Simulation summary

* NaInZrBr6 (#163): r2SCAN+rVV10 cell volume 599.4 Å³, number of atoms in the cell 18
* AgRh3 (#221): DFT (PBEsol) cell volume (4 atoms) 57.13 Å³
* beta-K2AgF4: r2SCAN+rVV10 cell volume (Z = 2) 236.0 Å³, volume per atom 16.86 Å³
* TaVC2 (#187): DFT (PBE) cell volume (4 atoms) 40.47 Å³
* eta-TiNi3: r2SCAN meta-GGA cell volume (16 atoms) 181.9 Å³, volume per atom 11.37 Å³
* Mg6ZnO7 (#166): rigid-ion Morse (force field) cell volume (hexagonal axes, 42 atoms) 397.3 Å³
* Zr3Au4Ge4 (Pm): r2SCAN meta-GGA cell volume 212.3 Å³, number of atoms in the cell 11
* CsCu2I3 (#63): r2SCAN+rVV10 cell volume (24 atoms) 820.1 Å³
* Y4IrSi3 (#25): r2SCAN meta-GGA cell volume 175.3 Å³, number of atoms in the cell 8
* Cu2CdGeSTe3 (#8): BEEF-vdW cell volume (Z = 2) 444.2 Å³
* Ni3Zn3Ge (#166): r2SCAN+rVV10 cell volume (hexagonal axes) 269.1 Å³, number of formula units Z 3, volume per atom 12.81 Å³
* CaNi47Cu16 (#139): r2SCAN meta-GGA cell volume 1394 Å³, number of formula units Z 2
* La3ThPO5 (#156): r2SCAN meta-GGA cell volume 180.5 Å³, number of formula units Z 1
* C8H12FeN2O4S (Pmc21): r2SCAN+rVV10 cell volume 504.0 Å³, number of atoms in the cell 56, volume per atom 9.000 Å³
* Pb2SeTe (#166): DFT (PBE) cell volume (hexagonal axes) 395.7 Å³, number of formula units Z 3
* YbAuBi (P63mc): r2SCAN meta-GGA cell volume (6 atoms) 155.6 Å³, volume per atom 25.93 Å³